First-principles data

Crystal & Space group & System & Method & Remark & E$_{surf}$ [J/m^2] \\
\hline
Mg$_{3}$V$_{2}$O$_{8}$ (magnesium orthovanadate) & #64 & (130) face, terminated by O (out of MgO$_{2}$), with MgO (out of MgVO), a half-occupied layer of O, V (out of MgVO), O, MgO (out of MgO$_{2}$) and O beneath & r²SCAN & - & 0.94 \\
NdRuAsO & #129 & (101) face, As-terminated, with RuO beneath & r²SCAN & - & 1.40 \\
LaMg$_{5}$Ga$_{2}$ & #38 & (100) face & r2SCAN+rVV10 & - & 0.90 \\
Hf$_{3}$ZrC$_{2}$ & #166 & (01$\bar{1}$2) face & r²SCAN & - & 1.92 \\
Hg$_{2}$BeTe$_{3}$ & #36 & (110) face & r²SCAN & - & 0.17 \\
tetragonal strontium bismuth niobate & - & (103) face & r²SCAN & perhaps lowered by a distortion & 0.91 \\
MoSi & #187 & (21$\bar{3}$0) face & r²SCAN & - & 2.44 \\
Cu$_{2}$Ga$_{2}$Se$_{3}$S & #5 & (20$\bar{1}$) face & r²SCAN & - & 0.49 \\
Y$_{3}$SnC & #221 & (110) face & r2SCAN+rVV10 & - & 1.49 \\
Zr5Te4 & I4/m & (001) surface, 3.8 Å film & HISS & doubtful: it includes the strain energy of another functional's geometry & 1.12 \\
Sr5Al2As6 & Pbam & (010) surface, ending in half a plane of Sr over Sr and As & r2SCAN+rVV10 & - & 0.88 \\
SrMgIrO$_{6}$ & #149 & (11$\bar{2}$0) face, slab thickness = 7.8 Å & MACE-MPA-0 (machine-learned potential) & - & 0.53 \\
fluorite-type PtGa2 & Fm-3m & (111) surface, ending in Ga over Pt & r²SCAN & - & 0.96 \\
Ni$_{7}$Ge$_{4}$ & #44 & (031) face, non-spin-polarized & r²SCAN & - & 1.53 \\
ordered Rb$_{0.5}$K$_{0.5}$SbS$_{2}$ & #5 & (100) surface, 7.6 Å thick film & MACE-MPA-0 (machine-learned potential) & - & 0.19 \\
Sm$_{2}$Mn$_{2}$Co$_{15}$ & #166 & (01$\bar{1}$2) face & r²SCAN & - & 2.06 \\